DFT results

r2SCAN predicts that α-Mn-type Zr5Re24 has an interband ε2 (3 eV) of 27 and an interband ε2 (5 eV) of 16. r2SCAN gives Sr3CaBr8 (space group I4/mmm) (+1.5% uniaxial strain along [001]) a volume of 33 Å³/atom. band alignment in G0W0 (on r2SCAN's bands) predicts that the (1 3 2) surface of cadmium beryllium telluride Cd4BeTe5 (space group I-4, No. 82) has a surface ionisation energy by G0W0 at the most stable face of 6.33 eV and a surface electron affinity by G0W0 of 4.10 eV. r2SCAN predicts that the strontium magnesium chromium nitride Sr2MgCrN4 (space group Pmmn, No. 59) has a hole mass (along b) of 1.3 m_e, a hole mass (along c) of 2.3 m_e and a hole mass (along a) of 3.7 m_e. PET-MAD-S 1.6+D3(BJ) (machine-learned potential) predicts that Ba2SrNSb (space group P4/mmm, No. 123) has a lowest optical phonon at the zone centre (negative if imaginary) of 33.38 cm⁻¹. r2SCAN gives the (2 0 -1) surface of barium cadmium oxide Ba3Cd4O7 (space group C2/m, No. 12) a surface energy of 0.8 J/m2. r2SCAN predicts that the silver bismuth neptunium sulfide Ag3Bi3NpS8 (space group R-3m, No. 166) has a hole mass (in the ab plane) of 0.28 m_e and a hole mass (along c) of 0.59 m_e. r2SCAN gives the zinc gold fluoride ZnAuF6 (space group P2_1/c, No. 14) a highest phonon frequency of 611 cm-1, a highest longitudinal phonon frequency at gamma of 604 cm-1, a mean phonon frequency of 261 cm-1, a Debye temperature of the mean phonon frequency of 501 K, a widest phonon gap of 66 cm-1 and a zero point energy of 48.6 meV/atom.